Computed values

Within DFT-PBE, BN$_{6}$P$_{3}$ (space group P$\bar{1}$) is found to have a volume of the conventional unit cell (Z = 2) of 199.6 Å³. N$_{2}$O$_{2}$Pt (space group R$\bar{3}$m) was studied in HSE06+D3, where its cell volume (hexagonal axes) equals 206.7 Å³ and its number of atoms in the cell equals 15. Cu$_{2}$S$_{3}$Sc$_{2}$Te (space group C2) was studied in PET-OMat-S (machine-learned potential), where its unit-cell volume equals 318.1 Å³ and its number of formula units Z equals 2. Hf$_{5}$S$_{12}$Sn$_{2}$ (space group C2/m) was studied in DFT-PBE, where its volume of the unit cell (Z = 2) equals 1012 Å³. Si$_{4}$TiZr (space group P$\bar{1}$) was studied in PET-OMat-S (machine-learned potential), where its volume of the conventional unit cell (12 atoms) equals 188.6 Å³ and its volume per atom equals 15.71 Å³. Within r2SCAN+rVV10, FeRbS$_{2}$ (space group C2/c) is found to have a cell volume (Z = 4) of 416.8 Å³. Ga2AlAs3 (space group P-3m1) was studied in GFN1-xTB (tight binding), where its unit cell volume equals 111.5 Å³ and its number of formula units Z equals 1. Within r2SCAN+rVV10, PbTe$_{27}$Zn$_{26}$ (space group F$\bar{4}$3m) is found to have a unit cell volume (216 atoms) of 6199 Å³. Within DFT-r2SCAN, Pt$_{4}$Sc$_{3}$Zn$_{4}$ (space group Immm) is found to have a volume of the conventional unit cell (22 atoms) of 380.6 Å³ and a volume per atom of 17.30 Å³. Within vdW-DF2, palmierite-type O$_{8}$Sr$_{3}$V$_{2}$ is found to have a volume of the conventional unit cell (hexagonal axes) of 594.1 Å³, a number of atoms in the cell of 39 and a volume per atom of 15.23 Å³. Within rSCAN, CoO$_{6}$Pb$_{2}$Sb (space group Fm$\bar{3}$m) (remark: doubtful: the cells may be in different spin or electronic states, so their differences needn't come from the stated change) is found to have a conventional cell volume (40 atoms) of 495.4 Å³. YCu (space group Pm-3m) was studied in BEEF-vdW, where its unit cell volume (Z = 1) equals 42.76 Å³. Au (space group Im-3m) was studied in DFT-PBE, where its volume of the unit cell equals 36.01 Å³ and its number of atoms in the cell equals 2. Within PET-MAD-S 1.6 (machine-learned potential), AgLi$_{2}$Sb (space group Fm$\bar{3}$m) (remark: doubtful: the cell's symmetry or starting geometry may have kept it from a lower structure) is found to have a unit-cell volume (Z = 4) of 281.4 Å³ and a volume per atom of 17.59 Å³. Within DFT-PBEsol, Cu$_{3}$NNi (space group Pm$\bar{3}$m) is found to have a volume of the unit cell (Z = 1) of 53.00 Å³. Within DFT-PBEsol, NbRb$_{3}$Se$_{4}$ (space group I$\bar{4}$3m) is found to have a cell volume of 557.7 Å³ and a number of formula units Z of 2.